Calculated properties

## RuAgO$_4$ in I$\bar{4}$, no. 82
r²SCAN results
E$_{hull}$: 99 meV atom⁻¹
E$_{coh}$ per atom: 4.00 eV atom⁻¹
DOS(E$_F$): 0.63 per eV per atom
Sommerfeld constant without mass enhancement: 8.88 mJ/(mol K²)
volumetric mass density: 4.64 g cm⁻³

## BaAg2VSeS3 in P1
r²SCAN results
molar heat capacity at constant volume at 50 K: 86.4 J/(mol K)
molar heat capacity at constant volume at 100 K: 136.0 J/(mol K)
molar heat capacity at constant volume at 200 K: 174.4 J/(mol K)
molar heat capacity at constant volume at 298 K: 186.4 J/(mol K)
molar heat capacity at constant volume at 600 K: 196.0 J/(mol K)
molar heat capacity at constant volume at 1000 K: 198.4 J/(mol K)

## CuPd$_4$ in Fmmm, no. 69
PBEsol+DMFT results
γ$_{el}$: 22.295 mJ/(mol K²)

## RhNb$_8$Ta$_2$ in C2/m, no. 12
r²SCAN results
E$_{hull}$: 40 meV atom⁻¹
E$_{coh}$ per atom: 6.72 eV atom⁻¹
DOS(E$_F$): 0.96 per eV per atom
Sommerfeld constant without mass enhancement: 24.9 mJ/(mol K²)
volumetric mass density: 10.39 g cm⁻³
SOC-corrected formation energy: -0.102 eV atom⁻¹